hexagonal close-packed Y
functional: optB86b-vdW
unit cell volume (2 atoms): 63.50 Å³

zincite (OZn)
functional: RPBE
unit cell volume (Z = 2): 51.04 Å³

monoclinic CoNiPd2Si4 in Pm, #6
functional: DFT (PBEsol)
unit cell volume (16 atoms): 209.4 Å³
volume per atom: 13.09 Å³

chalcopyrite As2CdSn in I-42d, #122
functional: PET-OMat-S (machine-learned potential)
unit cell volume (16 atoms): 473.7 Å³

Sc2PtAg in P4/mmm
functional: DFT (PBEsol)
unit cell volume: 73.04 Å³
number of formula units Z: 1

LaAl3C3 in P63/mmc
functional: r2SCAN meta-GGA
unit cell volume (14 atoms): 188.2 Å³

trigonal ordered MoS1.5Te0.5 in P3m1, #156
functional: DFT-LDA
unit cell volume (6 atoms): 111.9 Å³

cubic FeNb6Rh in Pm-3, #200
functional: DFT (PBEsol)
unit cell volume (8 atoms): 129.6 Å³
volume per atom: 16.20 Å³

triclinic Fe2S2Se in P-1, #2
functional: r2SCAN+rVV10
unit cell volume: 1355 Å³
number of atoms in the cell: 80

rhombohedral O3SbSr in R-3, #148
functional: r2SCAN meta-GGA
unit cell volume (hexagonal axes, Z = 6): 430.5 Å³

monoclinic La3P2Se in C2/m, #12
functional: DFT (PBEsol)
unit cell volume (Z = 2): 323.3 Å³
volume per atom: 26.94 Å³

orthorhombic LaZn2 in Imma, #74
functional: r2SCAN meta-GGA
unit cell volume: 265.3 Å³
number of formula units Z: 4